First-principles data

## HgBa2Te2F2 (P-4m2)
r²SCAN+rVV10 results
distance to the convex hull: 0.0 meV per atom
atomisation energy per atom: 4.20 eV per atom
density: 6.56 g cm⁻³
formation enthalpy with spin-orbit coupling: -2.492 eV per atom

## FeSc2NpO8 (Cmmm)
r²SCAN+U results
distance to the convex hull: 89 meV per atom
density: 5.80 g cm⁻³
formation enthalpy with spin-orbit coupling: -3.002 eV per atom

## TlPbO2Br (P21/m)
r²SCAN+rVV10 results
distance to the convex hull: 41 meV per atom
atomisation energy per atom: 3.51 eV per atom
density: 8.26 g cm⁻³
formation enthalpy with spin-orbit coupling: -0.913 eV per atom

## RbI2Br (Cm)
r²SCAN+rVV10 results
distance to the convex hull: 55 meV per atom
atomisation energy per atom: 2.26 eV per atom
density: 4.20 g cm⁻³
formation enthalpy with spin-orbit coupling: -0.948 eV per atom

## thallium uranium selenide (Tl3USe4) (P2/c)
r²SCAN+rVV10 results
distance to the convex hull: 10 meV per atom
atomisation energy per atom: 3.85 eV per atom
density: 7.88 g cm⁻³
formation enthalpy with spin-orbit coupling: -0.824 eV per atom

## PaCsB2O6 (Pmn2_1)
r2SCAN meta-GGA results
distance to the convex hull: 7 meV per atom
atomisation energy per atom: 6.65 eV per atom
density: 4.66 g cm⁻³
formation enthalpy with spin-orbit coupling: -3.010 eV per atom

## calcium tin oxide (CaSnO3) (Imma)
r2SCAN meta-GGA results
distance to the convex hull: 30 meV per atom
atomisation energy per atom: 5.24 eV per atom
density: 5.49 g cm⁻³
formation enthalpy with spin-orbit coupling: -2.465 eV per atom
experiment: CaSnO3 (perovskite type, Pnma): density 5.572 g/cm³ (X-ray cell volume)

## magnesium indium sulfide (MgIn4S7) (P-3m1)
r²SCAN+rVV10 results
distance to the convex hull: 48 meV per atom
atomisation energy per atom: 3.72 eV per atom
density: 4.52 g cm⁻³

## cesium calcium bromide (Cs3Ca2Br7) (I4/mmm)
r²SCAN+rVV10 results
distance to the convex hull: 3 meV per atom
atomisation energy per atom: 3.65 eV per atom
density: 3.74 g cm⁻³

## sodium manganese oxide (Na14Mn2O9) (P-3)
r²SCAN+U results
distance to the convex hull: 0.0 meV per atom
density: 2.71 g cm⁻³

## ZnRb2SbH (P2_1/m)
r²SCAN+rVV10 results
distance to the convex hull: 26 meV per atom
atomisation energy per atom: 2.12 eV per atom
density: 3.80 g cm⁻³
formation enthalpy with spin-orbit coupling: -0.430 eV per atom

## lanthanum molybdenum oxide (La2Mo2O9) (P1)
r2SCAN meta-GGA results
distance to the convex hull: 22 meV per atom
atomisation energy per atom: 6.31 eV per atom
density: 5.44 g cm⁻³

## Li3Sm2DySe6 (C2/m)
r2SCAN meta-GGA results
remark: 4f levels left out
distance to the convex hull: 1 meV per atom
density: 5.56 g cm⁻³

## barium nickel sulfide (BaNi2S3) (P4_12_12)
r2SCAN meta-GGA results
distance to the convex hull: 36 meV per atom
atomisation energy per atom: 4.46 eV per atom
density: 4.62 g cm⁻³

## GeS3H2 (Imm2)
r²SCAN+rVV10 results
distance to the convex hull: 24 meV per atom
atomisation energy per atom: 3.26 eV per atom
density: 2.58 g cm⁻³

## rubidium barium protactinium sulfide (Rb2BaPa2S7) (I4/mmm)
r²SCAN+rVV10 results
distance to the convex hull: 10 meV per atom
atomisation energy per atom: 5.17 eV per atom
density: 4.49 g cm⁻³
formation enthalpy with spin-orbit coupling: -1.920 eV per atom

## Cs2EuP2O7 (C2/c)
r2SCAN meta-GGA results
distance to the convex hull: 0.0 meV per atom
atomisation energy per atom: 5.21 eV per atom
density: 4.72 g cm⁻³

## K2NdTbSe4 (P2/m)
r²SCAN+rVV10 results
remark: 4f levels left out
distance to the convex hull: 3 meV per atom
density: 4.89 g cm⁻³

## Li2TlF5 (Cmcm)
r2SCAN meta-GGA results
distance to the convex hull: 82 meV per atom
atomisation energy per atom: 3.74 eV per atom
density: 4.86 g cm⁻³
formation enthalpy with spin-orbit coupling: -2.517 eV per atom

## rubidium lithium lutetium chloride (Rb2LiLuCl6) (Fm-3m)
r²SCAN+rVV10 results
distance to the convex hull: 0.0 meV per atom
atomisation energy per atom: 4.04 eV per atom
density: 3.59 g cm⁻³

## RbK4AuP2 (P63/mmc)
r²SCAN+rVV10 results
distance to the convex hull: 0.0 meV per atom
atomisation energy per atom: 2.41 eV per atom
density: 3.21 g cm⁻³
formation enthalpy with spin-orbit coupling: -0.484 eV per atom

## Ba2CeCo2O6 (C2/m)
r²SCAN+U results
distance to the convex hull: 64 meV per atom
density: 5.77 g cm⁻³

## Er2Ti2O7 (Fd-3m)
r2SCAN meta-GGA results
remark: 4f levels left out
distance to the convex hull: 0.0 meV per atom
density: 7.14 g cm⁻³
experiment: density 7000 kg/m³

## Sb16Se21S3 (P-1)
r²SCAN+rVV10 results
distance to the convex hull: 2 meV per atom
atomisation energy per atom: 3.06 eV per atom
density: 5.58 g cm⁻³
formation enthalpy with spin-orbit coupling: -0.282 eV per atom